Simulation summary

At the PBEsol level, Pd2CaP2 [I4/mmm, #139] shows a logarithmic average phonon frequency ω_log of 15.6 meV, a defect-free London length λL of 46 nm, a coherence length ξ of the defect-free superconductor of 1728 nm and an electron–phonon coupling constant times mean square phonon energy of 193 meV².

According to PBEsol, CdCu [Pm-3m, #221] has a logarithmic average phonon frequency ω_log of 8.4 meV and an electron–phonon coupling constant times mean square phonon energy of 46 meV².

At the PBEsol level, antiperovskite TlTi3C shows a logarithmic average phonon frequency ω_log of 19.1 meV and an electron–phonon coupling constant times mean square phonon energy of 219 meV².

According to PBEsol, NaAl2Ge2 [P-3m1] has a logarithmic average phonon frequency ω_log of 10.0 meV, a defect-free London length λL of 64 nm, a coherence length ξ of the defect-free superconductor of 475 nm, a relative width of the superconducting gap distribution on the Fermi surface of 42 % and an electron–phonon coupling constant times mean square phonon energy of 200 meV².

According to PBEsol, Li2AgPb [F-43m] has a logarithmic average phonon frequency ω_log of 8.8 meV, a defect-free London length λL of 37 nm, a coherence length ξ of the defect-free superconductor of 3365 nm and an electron–phonon coupling constant times mean square phonon energy of 138 meV².

According to PBEsol, Li5InB4 [P2/m] has a logarithmic average phonon frequency ω_log of 31.3 meV, a defect-free London length λL of 50 nm, a coherence length ξ of the defect-free superconductor of 455 nm, a relative width of the superconducting gap distribution on the Fermi surface of 252 % and an electron–phonon coupling constant times mean square phonon energy of 1550 meV².

At the PBEsol level, LiSn [P4/mmm] shows a logarithmic average phonon frequency ω_log of 11.6 meV, a defect-free London length λL of 28 nm, a coherence length ξ of the defect-free superconductor of 817 nm, a relative width of the superconducting gap distribution on the Fermi surface of 29 %, an electron–phonon coupling constant times mean square phonon energy of 151 meV² and a μ₀H_c(0 K) of 11 mT.

At the PBEsol level, AgNb5Hf2 [P4/mmm, #123] shows a logarithmic average phonon frequency ω_log of 14.0 meV, a defect-free London length λL of 54 nm, a coherence length ξ of the defect-free superconductor of 42 nm, a relative width of the superconducting gap distribution on the Fermi surface of 56 % and an electron–phonon coupling constant times mean square phonon energy of 256 meV².

According to PBEsol, Nb4TaHf [P-3m1, #164] has a logarithmic average phonon frequency ω_log of 12.6 meV, a defect-free London length λL of 55 nm, a coherence length ξ of the defect-free superconductor of 13 nm, a relative width of the superconducting gap distribution on the Fermi surface of 21 % and an electron–phonon coupling constant times mean square phonon energy of 307 meV².

At the PBEsol level, TlAuRa2 [Amm2, #38] shows a logarithmic average phonon frequency ω_log of 4.4 meV, a defect-free London length λL of 80 nm, a coherence length ξ of the defect-free superconductor of 2766 nm and an electron–phonon coupling constant times mean square phonon energy of 13 meV².

At the PBEsol level, LiCuAl2 [Fm-3m] shows a logarithmic average phonon frequency ω_log of 16.4 meV and an electron–phonon coupling constant times mean square phonon energy of 159 meV².

According to PBEsol, SnCd3Rh4 [Im-3m, #229] has a logarithmic average phonon frequency ω_log of 12.9 meV and an electron–phonon coupling constant times mean square phonon energy of 25 meV².

At the PBEsol level, InThLa2 [P4/mmm, #123] shows a logarithmic average phonon frequency ω_log of 7.2 meV, a defect-free London length λL of 74 nm, a coherence length ξ of the defect-free superconductor of 21 nm, a relative width of the superconducting gap distribution on the Fermi surface of 24 % and an electron–phonon coupling constant times mean square phonon energy of 93 meV².

At the PBEsol level, ZnYGe [P-6m2, #187] shows a logarithmic average phonon frequency ω_log of 9.8 meV, a defect-free London length λL of 55 nm, a coherence length ξ of the defect-free superconductor of 341 nm, a relative width of the superconducting gap distribution on the Fermi surface of 47 % and an electron–phonon coupling constant times mean square phonon energy of 99 meV².

According to PBEsol, W2Ti [I4/mmm, #139] has a logarithmic average phonon frequency ω_log of 15.3 meV, a defect-free London length λL of 38 nm, a coherence length ξ of the defect-free superconductor of 255 nm, a relative width of the superconducting gap distribution on the Fermi surface of 99 % and an electron–phonon coupling constant times mean square phonon energy of 226 meV².

According to PBEsol, Sc2TcSi [Fm-3m] has a logarithmic average phonon frequency ω_log of 16.8 meV, a defect-free London length λL of 49 nm, a coherence length ξ of the defect-free superconductor of 3420 nm and an electron–phonon coupling constant times mean square phonon energy of 177 meV².